{"compound": "Mg3HgZnS5", "space_group": "R3m", "method": "DFT (PBEsol)", "unit-cell volume (hexagonal axes) [Å³]": 672.7, "number of formula units Z": 3}
{"compound": "SeO2Cl2", "space_group": "Fdd2", "method": "r²SCAN+D3(BJ)", "volume of the conventional unit cell [Å³]": 896.4, "number of formula units Z": 8}
{"compound": "mercury polonide (HgPo)", "space_group": "Fm-3m", "method": "DFT (PBEsol)", "conventional cell volume [Å³]": 234.1, "number of formula units Z": 4}
{"compound": "Zr3WCo2Si3", "space_group": "Amm2", "method": "MACE-MPA-0 (machine-learned potential)", "conventional cell volume [Å³]": 279.0, "number of atoms in the cell": 18, "volume per atom [Å³]": 15.50}